{"formula": "ZnMnTe2", "sg": "Cm", "xc": "PBE+U", "unit-cell volume [Å³]": 251.7, "number of atoms in the cell": 8}
{"formula": "MnCO3", "sg": "P2/c", "xc": "r2SCAN+U", "unit-cell volume (Z = 2) [Å³]": 107.2}
{"formula": "InAl3As4", "sg": "Pmmm", "xc": "MACE-MPA-0 (machine-learned potential)", "unit-cell volume (8 atoms) [Å³]": 158.0}
{"formula": "GeIr", "sg": "P2_1/c", "xc": "PET-OMat-S (machine-learned potential)", "unit-cell volume [Å³]": 124.8, "number of atoms in the cell": 8, "volume per atom [Å³]": 15.60}
{"formula": "BiAuPdSn", "sg": "P3m1", "xc": "DFT (PBEsol)", "unit-cell volume [Å³]": 89.45, "number of atoms in the cell": 4}
{"formula": "In3Ti4W", "sg": "P4/mmm", "xc": "DFT (PBEsol)", "unit-cell volume [Å³]": 142.4, "number of formula units Z": 1}
{"formula": "Bi3Nb4Rh4Sb", "sg": "P-43m", "xc": "DFT (PBEsol)", "unit-cell volume [Å³]": 242.5, "number of atoms in the cell": 12, "volume per atom [Å³]": 20.21}
{"formula": "ordered Si0.5Ge0.5C", "sg": "P-6m2", "xc": "rev-vdW-DF2", "unit-cell volume (4 atoms) [Å³]": 60.24}
{"formula": "Ga4S2SeTe", "sg": "Cm", "xc": "r2SCAN+D3(BJ)", "unit-cell volume (16 atoms) [Å³]": 399.0}
{"formula": "CGeLi4O6", "sg": "C2", "xc": "SevenNet-l3i5 (machine-learned potential)", "unit-cell volume [Å³]": 248.1, "number of formula units Z": 2, "volume per atom [Å³]": 10.34}
{"formula": "Mo18Nb3S47Tc4", "sg": "P31m", "xc": "r2SCAN+rVV10", "unit-cell volume (72 atoms) [Å³]": 1296, "volume per atom [Å³]": 18.00}
{"formula": "AlIn2N5Sc2", "sg": "Imm2", "xc": "SevenNet-0 (machine-learned potential)", "unit-cell volume [Å³]": 232.5, "number of atoms in the cell": 20, "volume per atom [Å³]": 11.62}
{"formula": "B2 AlNi", "sg": "Pm-3m", "xc": "AM05", "unit-cell volume [Å³]": 23.56, "number of formula units Z": 1}
{"formula": "B2C3Mo7", "sg": "C2/m", "xc": "r2SCAN meta-GGA", "unit-cell volume (Z = 2) [Å³]": 274.1}
{"formula": "15R-SZn", "sg": "R3m", "xc": "PET-OMat-S (machine-learned potential)", "unit-cell volume (hexagonal axes, Z = 15) [Å³]": 606.4}
{"formula": "FeO4Sb", "sg": "Pmn2_1", "xc": "r2SCAN+U", "unit-cell volume (Z = 2) [Å³]": 135.7}
{"formula": "Co2CuO4Pt", "sg": "P2/m", "xc": "r2SCAN meta-GGA", "unit-cell volume (8 atoms) [Å³]": 80.25}
{"formula": "F4O2Rb2Te", "sg": "I4/m", "xc": "MS-PBEl", "unit-cell volume [Å³]": 387.1, "number of atoms in the cell": 18}
{"formula": "TeS2", "sg": "C2", "xc": "rev-vdW-DF2", "unit-cell volume (6 atoms) [Å³]": 153.9}
{"formula": "Sn2AlTaO6", "sg": "P4/mmm", "xc": "DFT-LDA", "unit-cell volume (10 atoms) [Å³]": 116.9}
{"formula": "hexagonal BiNa3", "sg": "P6_3/mmc", "xc": "LAK", "unit-cell volume [Å³]": 252.9, "number of atoms in the cell": 8}
{"formula": "In6Se7Te2", "sg": "Cm", "xc": "r2SCAN+rVV10", "unit-cell volume (Z = 2) [Å³]": 872.1}
{"formula": "IrW", "sg": "I4_1/amd", "xc": "HSE06 hybrid DFT", "unit-cell volume [Å³]": 118.5, "number of formula units Z": 4}
{"formula": "Ge2Tc4Zr", "sg": "P4_2/mnm", "xc": "r2SCAN meta-GGA", "unit-cell volume [Å³]": 220.8, "number of atoms in the cell": 14, "volume per atom [Å³]": 15.77}
{"formula": "AuCuSn2", "sg": "P3m1", "xc": "PET-OMat-S (machine-learned potential)", "unit-cell volume [Å³]": 259.2, "number of formula units Z": 3}
{"formula": "Ga3Mg3Pd2Pt", "sg": "P-62m", "xc": "r2SCAN meta-GGA", "unit-cell volume (Z = 1) [Å³]": 151.2}
{"formula": "BiLiO3", "sg": "R-3c", "xc": "SevenNet-0 (machine-learned potential)", "unit-cell volume (hexagonal axes, 30 atoms) [Å³]": 380.6}
{"formula": "Bi3In4Sb", "sg": "P4mm", "xc": "PBE+D3(BJ)", "unit-cell volume (8 atoms) [Å³]": 234.9}
{"formula": "AgF6KMg2", "sg": "P4/mmm", "xc": "r2SCAN meta-GGA", "unit-cell volume [Å³]": 122.8, "number of atoms in the cell": 10}
{"formula": "P2PbSe6Sn2", "sg": "P-3", "xc": "PET-OMAD-S (machine-learned potential)", "unit-cell volume [Å³]": 295.3, "number of formula units Z": 1, "volume per atom [Å³]": 26.85}
{"formula": "B2HfMgO6", "sg": "R-3", "xc": "DFT (PBEsol)", "unit-cell volume (hexagonal axes, Z = 3) [Å³]": 291.9}
{"formula": "C14H14N4S6", "sg": "P-1", "xc": "HSE06+D3(BJ)", "unit-cell volume (38 atoms) [Å³]": 436.9, "volume per atom [Å³]": 11.50}